{"compound": "PuOs2", "space_group": "P63/mmc", "method": "r²SCAN", "unscreened Drude plasma frequency ħω_p [eV]": 2.90, "lowest bare plasma energy over all polarisations [eV]": 2.63, "energy of the lowest plasmon mode [eV]": 15.55, "−Re(ε)/Im(ε) at a wavelength of 633 nm": 0.03, "solar absorptance of an opaque sample [%]": 36, "luminous transmittance of a 10 nm thick film [%]": 13}
{"compound": "V2NiRh", "space_group": "I4/mmm", "method": "r²SCAN", "unscreened Drude plasma frequency ħω_p [eV]": 6.07, "lowest bare plasma energy over all polarisations [eV]": 6.01, "energy of the lowest plasmon mode [eV]": 12.00, "−Re(ε)/Im(ε) at a wavelength of 633 nm": 0.18, "solar absorptance of an opaque sample [%]": 33, "luminous transmittance of a 10 nm thick film [%]": 12}
{"compound": "Y2MgAg", "space_group": "Fm-3m", "method": "r²SCAN", "unscreened Drude plasma frequency ħω_p [eV]": 3.85, "energy of the lowest plasmon mode [eV]": 10.87, "−Re(ε)/Im(ε) at a wavelength of 633 nm": 0.18, "solar absorptance of an opaque sample [%]": 45, "luminous transmittance of a 10 nm thick film [%]": 39, "interband ε_2 averaged over 800–2500 nm": 23}
{"compound": "tetragonal La2AgGa", "space_group": "P4/mmm", "method": "r²SCAN", "unscreened Drude plasma frequency ħω_p [eV]": 3.69, "lowest bare plasma energy over all polarisations [eV]": 3.32, "energy of the lowest plasmon mode [eV]": 10.88, "−Re(ε)/Im(ε) at a wavelength of 633 nm": 0.36, "solar absorptance of an opaque sample [%]": 39, "luminous transmittance of a 10 nm thick film [%]": 27}
{"compound": "monoclinic HgSn3SbAs", "space_group": "P21/m", "method": "r²SCAN+rVV10", "unscreened Drude plasma frequency ħω_p [eV]": 6.24, "lowest bare plasma energy over all polarisations [eV]": 5.08, "energy of the lowest plasmon mode [eV]": 13.95, "−Re(ε)/Im(ε) at a wavelength of 633 nm": 1.2, "solar absorptance of an opaque sample [%]": 17, "luminous transmittance of a 10 nm thick film [%]": 14}
{"compound": "tetragonal Ce2PS", "space_group": "I41/amd", "method": "r²SCAN", "unscreened Drude plasma frequency ħω_p [eV]": 3.51, "lowest bare plasma energy over all polarisations [eV]": 3.20, "energy of the lowest plasmon mode [eV]": 11.61, "solar absorptance of an opaque sample [%]": 62, "luminous transmittance of a 10 nm thick film [%]": 61, "hyperbolic window width [eV]": 0.00}
{"compound": "hexagonal Zr3Pd3Zn2", "space_group": "P63/mcm", "method": "r²SCAN", "unscreened Drude plasma frequency ħω_p [eV]": 3.31, "lowest bare plasma energy over all polarisations [eV]": 2.88, "energy of the lowest plasmon mode [eV]": 13.00, "solar absorptance of an opaque sample [%]": 41, "luminous transmittance of a 10 nm thick film [%]": 20, "hyperbolic window width [eV]": 0.00}
{"compound": "orthorhombic Cu6Au5Sb", "space_group": "Immm", "method": "r²SCAN", "unscreened Drude plasma frequency ħω_p [eV]": 6.05, "lowest bare plasma energy over all polarisations [eV]": 5.73, "−Re(ε)/Im(ε) at a wavelength of 633 nm": 1.1, "solar absorptance of an opaque sample [%]": 25, "luminous transmittance of a 10 nm thick film [%]": 32, "hyperbolic window width [eV]": 0.00}
{"compound": "Ag5In2Ga2", "space_group": "C2/m", "method": "r²SCAN", "unscreened Drude plasma frequency ħω_p [eV]": 6.59, "lowest bare plasma energy over all polarisations [eV]": 6.16, "energy of the lowest plasmon mode [eV]": 10.13, "−Re(ε)/Im(ε) at a wavelength of 633 nm": 0.73, "solar absorptance of an opaque sample [%]": 24, "luminous transmittance of a 10 nm thick film [%]": 18}
{"compound": "CaPd6Cu6", "space_group": "Immm", "method": "r²SCAN", "unscreened Drude plasma frequency ħω_p [eV]": 4.30, "lowest bare plasma energy over all polarisations [eV]": 4.19, "energy of the lowest plasmon mode [eV]": 7.54, "−Re(ε)/Im(ε) at a wavelength of 633 nm": 0.31, "solar absorptance of an opaque sample [%]": 38, "luminous transmittance of a 10 nm thick film [%]": 28}
{"compound": "orthorhombic BaAg2SbTe4", "space_group": "I222", "method": "r²SCAN+rVV10", "unscreened Drude plasma frequency ħω_p [eV]": 1.98, "lowest bare plasma energy over all polarisations [eV]": 1.65, "energy of the lowest plasmon mode [eV]": 12.58, "solar absorptance of an opaque sample [%]": 65, "luminous transmittance of a 10 nm thick film [%]": 45, "hyperbolic window width [eV]": 0.00}
{"compound": "tetragonal La2Ni4CuAs3", "space_group": "P-4m2", "method": "r²SCAN", "unscreened Drude plasma frequency ħω_p [eV]": 3.18, "lowest bare plasma energy over all polarisations [eV]": 1.84, "energy of the lowest plasmon mode [eV]": 14.59, "solar absorptance of an opaque sample [%]": 49, "luminous transmittance of a 10 nm thick film [%]": 32, "hyperbolic window width [eV]": 0.00}
{"compound": "tetragonal Sr2MgPt4Zn3", "space_group": "P-4m2", "method": "r²SCAN", "unscreened Drude plasma frequency ħω_p [eV]": 4.06, "lowest bare plasma energy over all polarisations [eV]": 3.62, "−Re(ε)/Im(ε) at a wavelength of 633 nm": 0.35, "solar absorptance of an opaque sample [%]": 38, "luminous transmittance of a 10 nm thick film [%]": 30, "hyperbolic window width [eV]": 0.00}
{"compound": "tetragonal CaGa8", "space_group": "I4/mmm", "method": "r²SCAN", "unscreened Drude plasma frequency ħω_p [eV]": 6.54, "lowest bare plasma energy over all polarisations [eV]": 5.91, "energy of the lowest plasmon mode [eV]": 13.28, "−Re(ε)/Im(ε) at a wavelength of 633 nm": 1.1, "solar absorptance of an opaque sample [%]": 18, "luminous transmittance of a 10 nm thick film [%]": 8}
{"compound": "La2Ni4AuP3", "space_group": "P-4m2", "method": "r²SCAN", "unscreened Drude plasma frequency ħω_p [eV]": 3.34, "lowest bare plasma energy over all polarisations [eV]": 1.89, "energy of the lowest plasmon mode [eV]": 14.82, "solar absorptance of an opaque sample [%]": 48, "luminous transmittance of a 10 nm thick film [%]": 29, "hyperbolic window width [eV]": 0.00}
{"compound": "RuIr3O8", "space_group": "Immm", "method": "r²SCAN", "unscreened Drude plasma frequency ħω_p [eV]": 3.04, "lowest bare plasma energy over all polarisations [eV]": 2.59, "energy of the lowest plasmon mode [eV]": 8.70, "−Re(ε)/Im(ε) at a wavelength of 633 nm": 0.29, "solar absorptance of an opaque sample [%]": 59, "luminous transmittance of a 10 nm thick film [%]": 75}